Computed values

* SrCuAg (space group P-6m2): HSE (remark: doubtful: it includes the strain energy of another functional's geometry) formation energy from the elements -0.14 eV per atom
* HfMgTi2As2 (space group I4mm): GGA-PBEsol formation energy from the elements -0.70 eV per atom
* Zr8C2N3 (space group C2/m): r²SCAN formation energy from the elements -1.21 eV per atom
* Na2Ga2GeS6 (space group Fdd2): optB88-vdW formation energy from the elements -0.88 eV per atom
* IrPd2Al4 (space group Cmmm): vdW-DF3-opt1 (remark: doubtful: it includes the strain energy of another functional's geometry) formation energy from the elements -0.80 eV per atom
* LaHgSi (space group P63/mmc): PET-OMat-S (machine-learned potential) formation energy from the elements -0.51 eV per atom
* ZrSnSeS3 (space group Pmn21): r²SCAN+rVV10 formation energy from the elements -1.06 eV per atom
* LiYF4 (space group P4/nbm): r²SCAN formation energy from the elements -4.04 eV per atom
* Sc2AgGa3 (space group Pmm2): r²SCAN formation energy from the elements -0.55 eV per atom
* Ba3Lu2O6 (space group I4/mmm): vdW-DF-C09 (remark: doubtful: it includes the strain energy of another functional's geometry) formation energy from the elements -3.34 eV per atom
* Ti2CrCo (space group Fm-3m): r²SCAN formation energy from the elements -0.10 eV per atom
* Ba5Ru2O10 (space group P63/mmc): r²SCAN formation energy from the elements -2.35 eV per atom